Computed values

r²SCAN+U gives Ba₂ZrWO₆ in I4/mmm an elastic stiffness C11 of 313 GPa, an elastic stiffness C12 of 123 GPa, an elastic stiffness C13 of 90.5 GPa, an elastic stiffness C33 of 322 GPa, an elastic stiffness C44 of 23.8 GPa and an elastic stiffness C66 of 126 GPa. r²SCAN gives BiZnF₆ in P3̄1c a calculated band gap including spin-orbit coupling of 0.00 eV. r²SCAN gives YIn₃O₃ in P2₁/m (no spin) a formation energy per atom of -2.02 eV per atom. r²SCAN+rVV10 predicts that AuSbBr₄ in C2/c has a calculated direct band gap of 2.50 eV and a calculated band gap including spin-orbit coupling of 2.18 eV. r²SCAN gives Ge₄SiO₄TeSe₅ in P4̄ a ρ_calc of 3.44 g/cm3, an E_compound − E_competing phases of 60 meV atom⁻¹ and an E_coh of 4.17 eV per atom. r²SCAN predicts that InAl₅P₅Sb in Cm has an atomic volume of 22.6 Å^3/atom. r²SCAN gives KZn₄ScO₆ in R3̄m a formation energy per atom of -2.09 eV per atom. r²SCAN predicts that NiInZrS₃ in P1̄ has a ρ_calc of 4.80 g/cm3. HSE06 + spin-orbit coupling gives AgSn₂As₃ in Cc a lowest principal conductivity over scattering time at 300 K without doping of 0.28 ×10¹⁸ per Ω m s, a lowest principal conductivity over scattering time at 600 K without doping of 1.3 ×10¹⁸ per Ω m s and a lowest principal conductivity over scattering time at 900 K without doping of 2.9 ×10¹⁸ per Ω m s. r²SCAN+U gives KSn₂MoF₈ in P1̄ a net magnetization of 0.25 Bohr magnetons per atom. HSE06 + spin-orbit coupling gives BaMg₂Pb₂ in P4/nmm a ratio of a-axis electrical conductivity to relaxation time at 300 K without doping of 370 ×10¹⁸ per Ω m s, a ratio of a-axis electrical conductivity to relaxation time at 600 K without doping of 350 ×10¹⁸ per Ω m s, a ratio of a-axis electrical conductivity to relaxation time at 900 K without doping of 340 ×10¹⁸ per Ω m s, an undoped electrical conductivity over relaxation time along the c axis at 600 K of 11 ×10¹⁸ per Ω m s and an undoped electrical conductivity over relaxation time along the c axis at 900 K of 12 ×10¹⁸ per Ω m s. r²SCAN predicts that ZnS in P6₃mc (at 300 K) has an ω at 50% κ_ph accumulation of 62 cm^-1 and an ω at 90% κ_ph accumulation of 107 cm^-1. r²SCAN+rVV10 predicts that Na₂LiAlSb₂ in Ibam has a VB1–VB2 splitting of 0.00 eV. LDA gives ZrGeO₄ in Cmmm (-0.75% biaxial strain in the (001) plane) a calculated E_gap of 1.31 eV. HSE predicts that RbMnCl2F in P4/mmm has a maximum absolute local magnetic moment on Mn (atomic-sphere integration) of 4.16 Bohr magnetons. r²SCAN with HSE06 band edges gives the V/SiGe (001) interface an n-type Schottky barrier of 0.62 eV and a p-type Schottky barrier of 0.42 eV. r²SCAN+rVV10 gives Hf₃VN in Cmcm a DOS within ~0.4 eV of E_F of 0.968 states/eV per atom. HSE06 + spin-orbit coupling gives electrons as charge carriers in Mg₂Pt₃O₈ in C2/m a Seebeck coefficient at 600 K and a carrier concentration of 1e+18 cm⁻³ of -747 uV/K, a Seebeck coefficient at 600 K and a carrier concentration of 1e+19 cm⁻³ of -548 uV/K, a Seebeck coefficient at 600 K and a carrier concentration of 1e+20 cm⁻³ of -351 uV/K and a Seebeck coefficient at 600 K and a carrier concentration of 1e+21 cm⁻³ of -157 uV/K. r²SCAN with HSE06 band edges predicts that a nitrogen-on-oxygen substitution in PbFCl-type NdOCl has a ZPL position for electron capture by a center of charge 0 of 3.74 eV. HSE gives Mn3O2F4 in C2 a calculated E_gap of 0.96 eV. r²SCAN+rVV10 with HSE06 band edges gives a nitrogen-on-sulfur substitution in NbS₄ in C2/c (site 8f at 0.23 0.31 0.76, in the growth that favours it most) an E_form at the VBM (q = +1) of 2.31 eV, an E_form at the VBM (q = 0) of 2.54 eV and an E_form at the VBM (q = -1) of 3.47 eV. DD-r²SCANH with spin-orbit coupling predicts that Mg₂ZnS₃ in Cmc2₁ has a calculated E_gap of 5.18 eV. WC predicts that TaNi in P4/mmm has a calculated E_gap of 0.00 eV. r²SCAN predicts that the oxygen–phosphorus complex (O_Se–P_Se) in 2H-WSe₂ has a complex binding energy for (O_Se-P_Se)⁰ from O_Se⁰ + P_Se⁰ (energy cost of separating the pair) of 0.01 eV and a complex binding energy for (O_Se-P_Se)⁻¹ from O_Se⁰ + P_Se⁻¹ (energy cost of separating the pair) of 0.04 eV. r²SCAN predicts that Sr₂CeO₄ in Pbam (at 600 K) has a 50% quantile of the κ_L-weighted phonon frequency distribution for a 100 nm grain size of 77 cm^-1 and a 90% quantile of the κ_L-weighted phonon frequency distribution for a 100 nm grain size of 207 cm^-1. r²SCAN predicts that CrMnRhGa in F4̄3m has a volume-normalised absorption cross-section of a small spherical particle in water over 400–700 nm of 12 μm²/μm³ and a volume-normalised absorption cross-section of a small spherical particle in water over 700–1350 nm of 5.8 μm²/μm³. GGA-PBEsol predicts that Mg₆PbO₈ in Fm3̄m has a ν (Hill average) of 0.223, an aggregate compressional wave velocity V_P of 6.902 km/s, a v_t (polycrystal) of 4.121 km/s and a Debye temperature Θ_D from the average sound velocity of 616.1 K. r²SCAN+U gives FePtInO₅ in Cm a formation energy per atom of -1.41 eV per atom. r²SCAN predicts that Mo₂GaC MAX phase in P6₃/mmc (-2% uniaxial strain along [1-100]) has a DOS within ~0.2 eV of E_F of 0.522 states/eV per atom, a total energy per atom referenced to zero strain of 3.540 meV atom⁻¹ and a σ_uniaxial (tensile > 0) of -4.473 GPa. r²SCAN + spin-orbit coupling predicts that holes in Bi₂ZnO₄ in C2/m has a Seebeck coefficient at 900 K and a carrier concentration of 1e+18 cm⁻³ of 701 uV/K, a Seebeck coefficient at 900 K and a carrier concentration of 1e+19 cm⁻³ of 504 uV/K, a Seebeck coefficient at 900 K and a carrier concentration of 1e+20 cm⁻³ of 313 uV/K and a Seebeck coefficient at 900 K and a carrier concentration of 1e+21 cm⁻³ of 168 uV/K. r²SCAN gives delta-VO(PO₄) an E_hull of 11 meV atom⁻¹, an E_coh of 5.60 eV per atom and a ρ_calc of 3.01 g/cm3. r²SCAN predicts that a disordered solid solution of Ni₀.₅Co₁.₅MnSn in Fm3̄m has a site-averaged size of the atomic-sphere spin moment on cobalt of 1.28 Bohr magnetons, a site-averaged size of the atomic-sphere spin moment on nickel of 0.53 Bohr magnetons and a site-averaged size of the atomic-sphere spin moment on manganese of 3.56 Bohr magnetons.